DFT results

W-N-Al-Ir glass (33 at.% N, 13 at.% Al and 13 at.% Ir, balance W)
functional: r2SCAN meta-GGA
remark: a learned potential made the glass
volumetric mass density: 13.4 g/cc

cobalt platinum germanide CoPt7Ge2 (Cm, No. 8)
functional: DFT (PBEsol)
lowest zone-center optical phonon frequency (negative if imaginary): 43.85 1/cm